We ran r²SCAN on tetragonal Fe7Ru3PdNi3 (P4mm) (remark: doubtful) and found that its unit cell volume is 172.1 Å³, its number of atoms in the cell is 14 and its volume per atom is 12.29 Å³.
When trigonal CSi3 (P3m1) is calculated with Tersoff (force field), the volume of the unit cell (4 atoms) is 57.82 Å³.
When tetragonal La5Au (P4/mmm) is calculated with r²SCAN, the volume of the unit cell is 207.7 Å³, the number of atoms in the cell is 6 and the volume per atom is 34.61 Å³.
We ran r²SCAN on rhombohedral Be5CN2 (R-3m) and found that its conventional cell volume (hexagonal axes, 24 atoms) is 156.0 Å³.
We ran r²SCAN on Li2Rh4ZnGa (R-3m) and found that its unit cell volume (hexagonal axes, Z = 3) is 307.4 Å³.
We ran r²SCAN on orthorhombic SrNiSn2Pb (Imm2) and found that its conventional cell volume is 255.4 Å³ and its number of formula units Z is 2.
We ran r²SCAN on Au2Hf2O5 (P4/mbm) and found that its conventional cell volume (Z = 2) is 245.0 Å³.
When hexagonal Nb2Mn3Au (P6_3/mmc) is calculated with MACE-MPA-0 (machine-learned potential), the unit cell volume (Z = 2) is 174.8 Å³.
When Zr2FeIr2CoGa2 (P-4m2) is calculated with r²SCAN (remark: doubtful), the volume of the unit cell is 121.7 Å³ and the number of atoms in the cell is 8.
When CrB-type YSi (Cmcm) is calculated with GGA-PBE, the cell volume V is 173.6 Å³ and the number of formula units Z is 4.
When CdHg5Se5S (Pm) is calculated with Stillinger-Weber (force field), the cell volume V (12 atoms) is 330.5 Å³.
When ScYAlN3 (P-3m1) is calculated with r²SCAN+SOC, the unit cell volume (Z = 2) is 136.8 Å³.
When orthorhombic NbW3Se8 (Imm2) is calculated with GFN1-xTB (tight binding), the volume of the conventional unit cell is 443.4 Å³, the number of formula units Z is 2 and the volume per atom is 18.47 Å³.
We ran r²SCAN on hexagonal NaEuHg6 (P-6m2) and found that its unit cell volume is 202.1 Å³, its number of atoms in the cell is 8 and its volume per atom is 25.26 Å³.
We ran r²SCAN on Ca3YbN (R3m) and found that its unit cell volume (hexagonal axes) is 443.7 Å³ and its number of formula units Z is 3.
When cubic LiSr4B3N6 (Im-3m) is calculated with r²SCAN, the unit cell volume is 412.7 Å³ and the number of formula units Z is 2.
When cubic Ba2FeH6 (Fm-3m) is calculated with HSE, the unit-cell volume (Z = 4) is 478.7 Å³.
When monoclinic V7W2Mo2 (C2/m) is calculated with GGA-PBEsol, the unit cell volume is 304.3 Å³, the number of formula units Z is 2 and the volume per atom is 13.83 Å³.
We ran GGA-PBE on rhombohedral NdLa (R-3m) and found that its cell volume V (hexagonal axes) is 213.0 Å³ and its number of atoms in the cell is 6.
We ran r²SCAN on monoclinic CrCo31Si15B (Pm) and found that its unit cell volume (Z = 1) is 500.2 Å³.
We ran MACE-MPA-0 (machine-learned potential) on rhombohedral MnPt2Al4 (R-3m) and found that its volume of the unit cell (hexagonal axes, Z = 3) is 323.3 Å³ and its volume per atom is 15.39 Å³.
We ran r²SCAN+U on rhombohedral LaSc(BO3)2 (R-3) and found that its unit cell volume (hexagonal axes, Z = 3) is 354.6 Å³ and its volume per atom is 11.82 Å³.
We ran r²SCAN on rhombohedral BaRuPb2O6 (R-3) and found that its unit cell volume (hexagonal axes, Z = 3) is 477.9 Å³ and its volume per atom is 15.93 Å³.
When hexagonal Hf2BiN (P6_3/mmc) is calculated with r²SCAN, the unit cell volume is 140.6 Å³ and the number of formula units Z is 2.
When orthorhombic Hf3TiN2 (Amm2) is calculated with PET-OMAD-S (machine-learned potential), the cell volume is 171.9 Å³ and the number of atoms in the cell is 12.
When monoclinic La4PdO7 (C2/m) is calculated with HSE, the cell volume V (24 atoms) is 369.1 Å³.
We ran GGA-PBEsol on tetragonal Ti3Nb2 (I4/mmm) and found that its unit cell volume is 168.2 Å³, its number of formula units Z is 2 and its volume per atom is 16.82 Å³.
When rhombohedral Lu2CSe (R-3m) is calculated with r²SCAN+rVV10, the unit cell volume (hexagonal axes, Z = 3) is 219.4 Å³.
We ran PET-OMAD-S (machine-learned potential) on MgO (Fm-3m) and found that its volume of the unit cell (Z = 4) is 75.07 Å³ and its volume per atom is 9.384 Å³.
When hexagonal CuScO2 (P-6m2) is calculated with SevenNet-0 (machine-learned potential), the cell volume (Z = 1) is 50.94 Å³.
When rhombohedral Ag3AsO4 (R3c) is calculated with GGA-PBEsol, the volume of the conventional unit cell (hexagonal axes, Z = 6) is 681.9 Å³ and the volume per atom is 14.21 Å³.
We ran BEEF-vdW on Y2ScRh3 (P4/mmm) and found that its conventional cell volume is 115.7 Å³, its number of formula units Z is 1 and its volume per atom is 19.28 Å³.